Simulation summary

formula & space group & system & theory & remark & result \\
\hline
trigonal Ag2CaS2 & P-3m1 & - & r²SCAN with spin–orbit coupling & - & spin splitting ΔEVB 0.00 meV; linear spin-splitting coefficient for holes 0.00 eV Å; SOC-induced conduction-band spin splitting 0.00 meV; conduction band spin splitting parameter αc 0.00 eV Å \\
monoclinic GaCuBaF6 & C2 & - & r2SCAN & - & E_form -2.92 eV atom⁻¹ \\
cubic Pd2Mo3N & P4132 & isolated Ca impurity & r2SCAN & it replaces Mo & enthalpy of solution at saturation 2.66 eV; solute relaxation volume 7.4 Å³ per solute atom \\
Cs3BO3 & P63/m & - & AM05 & - & calculated bandgap energy 1.11 eV \\
SrZnSbBr & R-3m & - & r²SCAN+rVV10 & - & 3d orbital population per Zn atom (occupied states) 10; barycentre of the filled part of the Zn 3d band referenced to the valence band edge Ev -7.36 eV; 5s orbital population per Sb atom (occupied states) 1.8; barycentre of the filled part of the Sb 5s band referenced to the valence band edge Ev -9.33 eV; 5p orbital population per Sb atom (occupied states) 4.8; barycentre of the filled part of the Sb 5p band referenced to the valence band edge Ev -2.35 eV \\
orthorhombic Ir4Zr3Sc & Pmmm & - & r2SCAN & - & optical dielectric constant (real part, 633 nm) 0.87; imaginary dielectric function ε2(633 nm) 22 \\
triclinic K2GeSe3 & P-1 & T = 300 K & r²SCAN+rVV10 & - & phonon thermal conductivity along the a axis 0.66 W m⁻¹ K⁻¹; κph ∥ b 0.64 W m⁻¹ K⁻¹; κ_lat (c axis) 0.68 W m⁻¹ K⁻¹ \\
AgCaYF6 & P3 & - & PET-MAD-S 1.6 (machine-learned potential) & - & elastic tensor component C44 44.02 GPa; ν_VRH 0.316; polycrystalline longitudinal sound velocity 5.350 km/s; transverse sound velocity vt of the polycrystalline aggregate 2.776 km/s; Debye temperature from elastic wave velocities 397.6 K \\
Bi3ScO6 & P21/c & - & r2SCAN & - & strongest IR peak position 313 cm-1; integrated molar absorption coefficient of the strongest IR band 2217 km/mol; total infrared absorption intensity 12499 km/mol; highest polar LO phonon frequency 596 cm-1 \\
cubic CdNi6Sb & Fm-3m & - & r2SCAN & - & V/N 12.5 Å3/atom \\
monoclinic Ca2P2S6 & P21/c & - & r2SCAN & - & rms displacement of S along the a axis at 298 K 0.114 Å; rms vibrational amplitude of S in the b direction at 298 K 0.112 Å; 298 K rms displacement ⟨u_c²⟩^(1/2) of sulfur atoms 0.116 Å \\
struvite-type TlMgAsO4·6H2O & - & - & r²SCAN+rVV10 and r²SCAN & - & position of the strongest Raman peak 3251 cm-1; Raman peak area percent (strongest line) 19; scattering efficiency per unit path length and solid angle of the strongest Raman peak 81 ×10⁻⁹ per cm per sr; differential Raman cross section per unit volume summed over all lines 430 ×10⁻⁹ per cm per sr; directionally averaged high-frequency permittivity 2.63 \\